With r²SCAN, we obtain for Hf<sub>4</sub>SiN<sub>2</sub> (space group Cmcm, orthorhombic) a volume of 14.7 Å³/atom.
Calculations on the scandium antimonide ScSb<sub>2</sub> (space group P4/nmm, tetragonal) with r²SCAN yield a volume of 24.9 Å³/atom.
Calculations on intermetallic VNiGa (space group I4mm, tetragonal) with r²SCAN yield a volume of 12.6 Å³/atom.
Calculations on the calcium yttrium telluride Ca<sub>6</sub>YTe<sub>8</sub> (space group Fm-3m, cubic) with r2SCAN+rVV10 yield a volume of 33.4 Å³/atom.
Calculations on InGa<sub>3</sub>N<sub>3</sub>As (space group Cm, monoclinic) (+3% isotropic strain within the (010) plane) with r2SCAN+D3(BJ) yield a volume of 15.1 Å³/atom.
Calculations on the lead aluminum oxide PbAl<sub>12</sub>O<sub>19</sub> (space group P6<sub>3</sub>/mmc, hexagonal) with r²SCAN yield a volume of 9.2 Å³/atom.
Calculations on ordered Sc<sub>0.25</sub>In<sub>0.25</sub>Al<sub>0.5</sub>N (space group R-3m, rhombohedral) with SCAN yield a volume of 10.1 Å³/atom.
Calculations on intermetallic Ba<sub>2</sub>IrPtIn<sub>4</sub> (space group Amm2, orthorhombic) with r²SCAN yield a volume of 26.6 Å³/atom.
Calculations on the barium platinum nickel sulfide Ba<sub>2</sub>PtNiS<sub>6</sub> (space group Fm-3m, cubic) with PET-MAD-S 1.6 (machine-learned potential) yield a volume of 21.3 Å³/atom.
With SevenNet-0+D3(BJ) (machine-learned potential), we obtain for ScAsO<sub>3</sub> (space group R3m, rhombohedral) a volume of 14.5 Å³/atom.
Calculations on intermetallic Sr<sub>2</sub>Pd<sub>3</sub>Zn<sub>4</sub>Al (space group P-4m2, tetragonal) with r²SCAN yield a volume of 19.8 Å³/atom.
Calculations on Cs3RbPd2Te4 (space group C2) with GGA-PBEsol yield a volume of 36.4 Å³/atom.
Calculations on the calcium bismuth phosphide Ca<sub>6</sub>Bi<sub>3</sub>P (space group C2/m, monoclinic) with r2SCAN+rVV10 yield a volume of 34.7 Å³/atom.
Calculations on ordered Ge<sub>0.6</sub>Sn<sub>0.4</sub>S<sub>0.4</sub>Te<sub>0.6</sub> (space group R3m, rhombohedral) with GGA-PBEsol yield a volume of 25.1 Å³/atom.
With r2SCAN+U, we obtain for RbCrVO3F3 (space group P3) a volume of 15.5 Å³/atom.
With MACE-MPA-0 (machine-learned potential), we obtain for intermetallic Ba<sub>2</sub>MgIn<sub>3</sub> (space group Cm, monoclinic) (P = 2 GPa) a volume of 31.1 Å³/atom.